First-principles data

3R-NbSe2 (R3m)
functional: optB88-vdW
lowest zone-center optical phonon frequency (negative if imaginary): 123.8 cm⁻¹

monoclinic Ba3Pd4Bi2 (C2/m)
functional: r²SCAN+rVV10
σ_abs/V for a small spherical nanoparticle in water at λ = 400–700 nm: 18 μm²/μm³
σ_abs/V for a small spherical nanoparticle in water at λ = 700–1350 nm: 6.2 μm²/μm³

tetragonal Y2Pd3AgGa4 (P-4m2)
functional: r²SCAN
DOS at the Fermi level: 0.53 per eV per atom

hexagonal Hf4MoN3 (P63/mmc)
functional: PBEsol+DMFT
largest persistent d-electron local moment in the paramagnet: 0.391 μB
largest instantaneous d-shell magnetic moment: 1.835 μB
mass enhancement factor: 1.187

tantalum(100)/dinickel silicide (001) stack, lattice match 4
functional: r²SCAN+rVV10
work of separation W_sep: 4.64 J m-2
shortest interfacial contact distance: 2.36 Å
ΔΦ (film relative to the substrate): -0.621 eV

monoclinic GdNbO4 (C2/c)
functional: HSE
electronic contribution to the dielectric constant: 4.30
n: 2.07
double refraction: 0.103
reflectance R (hν < Eg): 0.122
electronic polarizability volume: 9.53 Å³ per formula unit

Sr2InGeTe5 (Cmc21)
functional: r²SCAN+rVV10
number of electrons in occupied 5s states per Te atom: 1.8
band center ε_5s − EF of occupied Te states: -10.70 eV
number of electrons in occupied 5p states per Te atom: 4.7
band center ε_5p − EF of occupied Te states: -2.07 eV

rhombohedral SrNi2V2O8 (R-3), at 300 K
functional: r²SCAN+U
κ_lat: 1.8 W/mK
lattice thermal conductivity without isotope scattering: 1.8 W/mK
volumetric specific heat at constant volume: 2.61 MJ/(m³ K)

monoclinic CaBiO3 (P21/c)
functional: r²SCAN
elastic tensor component C11: 195 GPa
elastic tensor component C12: 97.8 GPa
elastic tensor component C13: 73.5 GPa
elastic tensor component C22: 237 GPa
elastic tensor component C23: 77.0 GPa
elastic tensor component C33: 194 GPa

tetragonal Mg2NiIr3Ge4 (P-4m2)
functional: r²SCAN
σ_abs/V for a small spherical nanoparticle in water at λ = 400–700 nm: 20 μm²/μm³
σ_abs/V for a small spherical nanoparticle in water at λ = 700–1350 nm: 5.2 μm²/μm³

hexagonal V2SiAs (P-6m2)
functional: r²SCAN
ΔHf: -0.40 eV/atom

Cd2MnTe3 (P3m1)
functional: r²SCAN+rVV10
Mn-projected spin moment magnitude from a calculation with spin-orbit coupling: 4.38 μB